Calculated properties

compound & space group & theory & result \\
\hline
CmPd$_3$ & No. 221 & rVV10 & cell volume 74.01 Å³; number of atoms in the cell 4; volume per atom 18.50 Å³ \\
HgCl$_2$ & No. 62 & rev-vdW-DF2 & unit cell volume 329.4 Å³; number of formula units Z 4; volume per atom 27.45 Å³ \\
Ba2ZnTeO6 & Fm-3m & HSEsol & volume of the unit cell (Z = 4) 523.2 Å³ \\
CrB-type CaSi & - & DFT-PBE & cell volume V (8 atoms) 189.5 Å³ \\
RuNi$_3$Pt$_2$ & No. 156 & DFT-PBEsol & cell volume V 76.34 Å³; number of formula units Z 1; volume per atom 12.72 Å³ \\
La$_3$Rh$_7$P$_4$ & No. 12 & DFT (r2SCAN) & cell volume (28 atoms) 478.2 Å³ \\
Ta$_5$Mo & No. 123 & DFT (r2SCAN) & unit-cell volume 105.3 Å³; number of formula units Z 1 \\
Ca3(SeO3)2Cl2 & C2/m & DFT (r2SCAN) & cell volume 478.9 Å³; number of formula units Z 2 \\
V$_2$Nb$_4$C$_3$ & No. 164 & DFT-PBEsol & unit cell volume 115.1 Å³; number of formula units Z 1 \\
MgPb$_2$S$_2$Se & No. 139 & DFT (r2SCAN) & cell volume 298.8 Å³; number of formula units Z 2 \\
CaB$_2$O$_4$ & No. 87 & r²SCAN+D3(BJ) & volume of the conventional unit cell (14 atoms) 134.1 Å³ \\
TiB4 & Immm & DFT (r2SCAN) & volume of the unit cell (Z = 2) 85.80 Å³; volume per atom 8.580 Å³ \\